DFT results

compound & symmetry & system & functional & remark & result \\
\hline
magnesium mercury cadmium selenide MgHgCd2Se4 & #121 & lithium dopant on a mercury site (LiHg) & HSE06 hybrid DFT & further charges may be stable & ε(+1/-1) − Ev 0.25 eV; Ec − ε(+1/-1) 1.36 eV \\
a-Si2N2O & - & oxygen antisite on the nitrogen site (ON), site average & HSE06 hybrid DFT & this method failed its lab check in oxides; a learned potential made the glass & ε(+1/0) − Ev 2.98 eV; Ec − ε(+1/0) 1.70 eV; ε(0/-1) − Ev 2.03 eV; Ec − ε(0/-1) 2.66 eV \\
a-La2Si2O7 & - & silicon vacancy (VSi), site average & HSE06 hybrid DFT & this method failed its lab check; a learned potential made the glass & ε(-2/-3) − Ev 3.12 eV; Ec − ε(-2/-3) 2.71 eV; ε(-3/-4) − Ev 2.28 eV; Ec − ε(-3/-4) 3.55 eV; ε(-2/-4) − Ev 2.70 eV; Ec − ε(-2/-4) 3.13 eV \\
strontium zinc phosphide Sr2ZnP2 & #36 & zinc antisite on the phosphorus site (ZnP), site at 0 0.17 0.72, multiplicity 4, Wyckoff letter a & HSE06 hybrid DFT & further charges may be stable & ε(-1/-2) − Ev 1.49 eV; Ec − ε(-1/-2) 0.05 eV \\